Rh3MnNb2 [Cmmm]
functional: r²SCAN
remark: metallic, and in good metals electrons carry most of the heat
bulk over shear modulus: 2.41
longitudinal sound speed: 5.66 km/s
transverse sound speed: 2.93 km/s
mean sound speed: 3.28 km/s
Debye temperature: 395 K
minimum lattice thermal conductivity: 1.1 W/(m K)

lead carbonate [Pmmn], lattice parameters set to BaCO3 values
functional: M08-HX
calculated band gap: 7.69 eV
experimental value: unstrained PbCO3 (Pnma): band gap = 4.4 eV

Ag3VTe4 [P-43m]
functional: PET-OMAD-S+D3(BJ) (machine-learned potential)
shear modulus (Hill average): 10.29 GPa
Young's modulus (Hill average): 27.05 GPa
elastic constant C11: 41.53 GPa
elastic constant C12: 15.77 GPa
elastic constant C44: 8.84 GPa
Poisson's ratio (Hill average): 0.315

GaMoIr2 [P4/mmm]
functional: r²SCAN
colour CIELAB (L*): 83
colour CIELAB (a*): -2
colour CIELAB (b*): 7
colour CIELAB (C*): 7

Cu2ZnSiTeSe3 [Cm]
functional: r²SCAN
electron mass (along b): 0.13 m_e
electron mass (at 9° from c): 0.15 m_e
electron mass (at 9° from the normal to the bc plane): 0.16 m_e

Sn2MgPbBr8 [P2/m]
functional: HSE06
calculated band gap: 3.04 eV

Hg3NaK4F12 [Im-3m]
functional: r²SCAN
energy of formation: -2.23 eV/atom

Sn2CuLiTe2Se [P6_3mc]
functional: HSE06
net moment: 0.00 μB/atom

Ti4Ta2Sn3C4 [P-6m2], (0001) surface, slab: large
functional: RPBE
adsorption energy of H by RPBE: 0.29 eV
adsorption energy of O by RPBE: 1.16 eV
adsorption energy of H less that of O by RPBE: -0.87 eV

In2SrN2 [P6_3/mmc], at T = 300 K
functional: r²SCAN
frequency below which heat is carried in 100 nm grains (50%): 108 cm-1
frequency below which heat is carried in 100 nm grains (90%): 167 cm-1

TiCrNiS4 [Imma]
functional: the RPA on a reaction (on r²SCAN's orbitals, with some energies from r²SCAN)
remark: from its rivals
mean voltage with Li down to 0.05 V by the RPA: 1.51 V

Be13Tm [Fm-3c]
functional: r²SCAN
states at the Fermi level: 0.17 per eV per atom